Simulation summary

anti-Ruddlesden-Popper Ca4P2O(001) with a fcc Pt(100) overlayer
functional: r2SCAN+rVV10
shortest distance across: 2.46 Å
interface dipole: 3.48 eV

tetragonal BPO4(100) with a cubic TaN(100) overlayer
functional: r2SCAN+rVV10
shortest distance across: 2.04 Å
interface dipole: -1.98 eV

Fm-3m Pt(111) on P42/mnm GeO2(100)
functional: r2SCAN+rVV10
shortest distance across: 2.12 Å
interface dipole: -0.740 eV

α-Li3N(11-20) with an anti-ThCr2Si2-type La2BiO2(101) overlayer
functional: r2SCAN+rVV10
shortest distance across: 1.86 Å
interface dipole: 0.496 eV

cubic ZnS(110) with a fcc Cu(111) overlayer, coincidence cell 3
functional: r2SCAN+rVV10
shortest distance across: 2.26 Å
interface dipole: 0.189 eV

tetragonal InGaAs2(001) [zincblende (100)] with a cubic NdSe(100) overlayer
functional: r2SCAN+rVV10
shortest distance across: 2.82 Å
interface dipole: -1.17 eV

I4/mmm WSi2(001) on C2221 Y3TaO7(010)
functional: r2SCAN+rVV10
shortest distance across: 1.63 Å
interface dipole: 0.66 eV

orthorhombic Sr3P4(010) with a hexagonal Ti2AlC(0001) overlayer
functional: r2SCAN+rVV10
shortest distance across: 2.34 Å
interface dipole: 1.96 eV

tetragonal Sr3SiO5(110) with a cubic ZrIr3(111) overlayer
functional: r2SCAN+rVV10
shortest distance across: 1.96 Å
interface dipole: 2.06 eV

L21 Co2FeAl(110) with a cubic Co2MnSi(110) overlayer
functional: r2SCAN+rVV10
shortest distance across: 2.37 Å
contact potential: -0.0851 eV

I4/mcm Fe2B(101) on Fm-3m GeTe(110)
functional: r2SCAN+rVV10
shortest distance across: 2.14 Å
interface dipole: -0.547 eV

cubic AlP(100) with a tetragonal Ga2AsP(001) [zincblende (100)] overlayer, coincidence cell 2
functional: r2SCAN+rVV10
shortest distance across: 2.36 Å

Fm-3m Cs2TeBr6(100) on P-43m Cu3VSe4(100)
functional: r2SCAN+rVV10
shortest distance across: 2.32 Å

cubic RbGeI3(110) with a monoclinic Ta2Se3(10-1) overlayer
functional: r2SCAN+rVV10
shortest distance across: 3.20 Å
interface dipole: 0.23 eV

rock-salt LuN(100) with a SiO2(001) [P43212] overlayer
functional: r2SCAN+rVV10
shortest distance across: 1.69 Å
interface dipole: 1.31 eV

hexagonal WN(10-10) with a hexagonal LiPd(10-10) overlayer
functional: r2SCAN+rVV10
shortest distance across: 2.00 Å